Calculated properties

## Ni4 Sb4 Ti3 (space group I-42m)
r²SCAN results
mean vibrational wavenumber of the Ti sublattice: 237 cm^-1
mean vibrational wavenumber of the Ni sublattice: 212 cm^-1
mean vibrational wavenumber of the Sb sublattice: 149 cm^-1

## Ba1 O5 Pd1 Y2 (space group P4/mbm)
r²SCAN results
mean vibrational wavenumber of the Ba sublattice: 100 cm^-1
mean vibrational wavenumber of the Y sublattice: 185 cm^-1
mean vibrational wavenumber of the Pd sublattice: 214 cm^-1
mean vibrational wavenumber of the O sublattice: 380 cm^-1

## As1 Hg1 S3 Tl1 (space group Cmce)
r²SCAN+rVV10 results
mean vibrational wavenumber of the Tl sublattice: 43 cm^-1
mean vibrational wavenumber of the Hg sublattice: 57 cm^-1
mean vibrational wavenumber of the As sublattice: 171 cm^-1
mean vibrational wavenumber of the S sublattice: 219 cm^-1

## O7 Ru1 Sm3 (space group Amm2)
r²SCAN results
mean vibrational wavenumber of the Sm sublattice: 135 cm^-1
mean vibrational wavenumber of the Ru sublattice: 264 cm^-1
mean vibrational wavenumber of the O sublattice: 410 cm^-1

## C1 F1 Mg1 O3 Rb1 (space group P-62m)
r²SCAN results
mean vibrational wavenumber of the Rb sublattice: 86 cm^-1
mean vibrational wavenumber of the Mg sublattice: 335 cm^-1
mean vibrational wavenumber of the C sublattice: 1020 cm^-1
mean vibrational wavenumber of the O sublattice: 491 cm^-1
mean vibrational wavenumber of the F sublattice: 263 cm^-1

## Hf2ZrS6 (space group C2/m)
r²SCAN+rVV10 results
mean vibrational wavenumber of the Hf sublattice: 110 cm^-1
mean vibrational wavenumber of the Zr sublattice: 156 cm^-1
mean vibrational wavenumber of the S sublattice: 260 cm^-1

## ilmenite-type sodium manganese trichloride
r²SCAN+U results
mean vibrational wavenumber of the Na sublattice: 152 cm^-1
mean vibrational wavenumber of the Mn sublattice: 147 cm^-1
mean vibrational wavenumber of the Cl sublattice: 156 cm^-1

## Te4 V5 (space group C2/m)
r²SCAN results
mean vibrational wavenumber of the V sublattice: 200 cm^-1
mean vibrational wavenumber of the Te sublattice: 118 cm^-1